Computed values

r2SCAN+U and HSE06 gives manganese(II) tetrafluoroborate (No. 62) a wavenumber ν̃ of the most intense IR line of 1035 1/cm, a maximum IR mode intensity of 784 km/mol, a sum of IR intensities of 5097 km/mol and a highest polar LO phonon frequency of 1245 1/cm.
r2SCAN+rVV10 and r2SCAN predicts that silicon diselenide (No. 14) has a wavenumber ν̃ of the most intense IR line of 380 1/cm, a maximum IR mode intensity of 354 km/mol, a sum of IR intensities of 795 km/mol and a highest polar LO phonon frequency of 486 1/cm.